Calculated properties

| formula | space group | functional | remark | result |
|---|---|---|---|---|
| Co-Ni-Ir compound CoNi<sub>8</sub>Ir<sub>2</sub> | C2/m, #12 | r²SCAN | - | energy above hull 27 meV/atom; cohesive energy 5.10 eV/atom; states at Fermi level 1.01 per eV per atom; unenhanced Sommerfeld coefficient 26.2 mJ/(mol K²); density 12.13 g/cm³; formation energy with spin-orbit coupling 0.010 eV/atom |
| melt-quenched amorphous As<sub>36</sub>Ga<sub>6</sub>Te<sub>58</sub> | - | r²SCAN+rVV10 | a learned potential made the glass | vibrational entropy at 300 K 5.57 k_B per atom; zero-point energy 21.2 meV/atom |